When Hf3Nb6Se (Cmcm) is calculated with r²SCAN+rVV10, the net magnetic moment is 0.00 μB per formula unit.

When inverse Heusler Fe2CoSi (F-43m) is calculated with r²SCAN, the net magnetic moment is 5.23 μB per formula unit.

When NaOsO3 (Fd-3m) is calculated with r²SCAN, the net magnetic moment is 0.00 μB per formula unit.

When wolframite-type MnMoO4 (P2/c) is calculated with PBE+D3 (remark: D3 may have made this false; in its own antiferromagnetic order), the net magnetic moment is 0.00 μB per formula unit.

When K2MgSiS4 (C2) is calculated with r²SCAN+rVV10, the net magnetic moment is 0.00 μB per formula unit.

When TiAl7 (P4/nmm) is calculated with r²SCAN, the net magnetic moment is 0.00 μB per formula unit.

We ran GGA-PBEsol on TiAu2 (I4/mmm) and found that its net magnetic moment is 0.30 μB per formula unit.

When CuFeS2O8 (C2/m) is calculated with GGA-PBE (remark: another spin order may be lower), the net magnetic moment is 4.60 μB per formula unit.